Within r²SCAN, In4Sn3O12 (P1) is found to have an elastic constant C45 of -16.8 GPa, an elastic constant C46 of -8.5 GPa and an elastic constant C56 of -2.8 GPa.

Mn4B4H (Pmm2) was studied in r2SCAN, harmonic, where its lowest Γ-point optical phonon frequency (r2SCAN, negative if imaginary) equals 182 1/cm, its ω_max(Γ) (r2SCAN, no LO-TO splitting) equals 1211 1/cm, its r2SCAN frequency of the softest cell-doubling mode (imaginary shown as negative) equals 105 1/cm, its largest imaginary phonon frequency (r2SCAN, given as negative, 0 if none) equals 0 1/cm, its max. phonon freq. (r2SCAN) equals 1247 1/cm and its phonon DOS centroid (r2SCAN) equals 499 1/cm.

Within r2SCAN+rVV10 with HSE06 band edges, nitrogen replacing tellurium in scandium(III) telluride (Fddd) (16e position (0.38, 0.12, 0.12), grown under conditions most conducive to this defect) is found to have a formation energy for EF in the middle of the band gap of 1.48 eV.

Ti6GaSi (Pm-3) was studied in HSE, where its calculated band gap equals 0.00 eV.

Within r2SCAN+rVV10, W(110) on BN(110) (zinc blende structure) is found to have an interfacial separation of 1.90 Å.

Within r2SCAN + SOC, p-type carriers in CsCuZrSe3 (Cmcm) (remark: The undoped crystal's own electrons and holes change the coefficient by 10 μV/K or more up to 10¹⁹ per cm³ at 600 K and up to 10¹⁹ at 900 K, and the second set's often at heavier doping and lower temperature too. Those values hang on the gap, and on giving electrons and holes the same relaxation time. r2SCAN usually makes a gap too narrow. HSE06 gives these bands a gap of 0.95 eV) is found to have a thermopower at 900 K for a doping level of 1e+19 cm⁻³ of 157 uV/K, a thermopower at 900 K for a doping level of 1e+20 cm⁻³ of 199 uV/K and a thermopower at 900 K for a doping level of 1e+21 cm⁻³ of 63 uV/K.

Within r2SCAN+U, MnSn(PO4)2 (P21/m) is found to have an elastic constant C11 of 96.6 GPa, an elastic constant C12 of 13.8 GPa, an elastic constant C13 of 25.5 GPa, an elastic constant C22 of 126 GPa, an elastic constant C23 of 0.1 GPa and an elastic constant C33 of 98.0 GPa.

Cu6NiGeS8 (F-43m) was studied in r²SCAN, where its Cu 3d electron count per atom (filled states) equals 9.6, its occupied Cu 3d band centre relative to EF equals -2.49 eV, its Ni 3d electron count per atom (filled states) equals 8.5, its occupied Ni 3d band centre relative to EF equals -2.49 eV, its Ge 4s electron count per atom (filled states) equals 1.2 and its occupied Ge 4s band centre relative to EF equals -10.67 eV.

Within r²SCAN, Zr4Mn7Be (P-3m1) is found to have a crystal density of 6.50 g/cm3, a formation energy ΔEcp relative to the most competing phases of 43 meV atom⁻¹, a cohesive energy of the solid of 4.23 eV per atom and a DOS at EF of 0.73 per eV per atom.

Sc3Co2Zn (P4/mmm) was studied in r²SCAN, where its shear modulus μ equals 58.6 GPa, its Young's modulus of elasticity equals 145 GPa, its lateral contraction ratio ν equals 0.24, its crystal density equals 5.30 g/cm3, its hydrostatic bulk modulus equals 91.1 GPa and its elastic anisotropy index Aᵁ equals 0.06.

P42/mnm IrO2(100) on top of P63/mcm Zr5Si3(10-10) was studied in r2SCAN+rVV10, where its work of separation equals 7.00 J/m², its shortest interfacial contact distance equals 1.70 Å and its work function of IrO2 minus that of Zr5Si3 equals 2.54 eV.

Within PBEsol+DMFT at 600 K with no U on the anions, CaCo3O6 (Cmcm) (double counting: following, bands: pbesol, kelvin: 600) is found to have a magnetic-ion character at the poorer band edge in DMFT, set to 0 if gapless or if a wide band determines the gap of 0.00 %.

Within r2SCAN+rVV10 and r2SCAN, CuInGeSe4 (I-4) is found to have an elastic constant C16 of -1.2 GPa.

Within r2SCAN+rVV10, C8H7KO2Se (P21/c) is found to have a hull distance of 214 meV atom⁻¹, a cohesive energy of the solid of 4.89 eV per atom and a crystal density of 1.94 g/cm3.

Within r2SCAN+U, Mg30ZnVO32 (P4/mmm) is found to have an E_f of -2.97 eV per atom.

Rb3Ce2PaSe6 (C2/m) was studied in r2SCAN+rVV10, where its Rb 4p electron count per atom (filled states) equals 6.0, its occupied Rb 4p band centre relative to EF equals -12.72 eV, its Ce 5d electron count per atom (filled states) equals 1.7, its Ce 4f electron count per atom (filled states) equals 1.3, its occupied Ce 4f band centre relative to EF equals -0.91 eV and its Pa 6d electron count per atom (filled states) equals 2.2.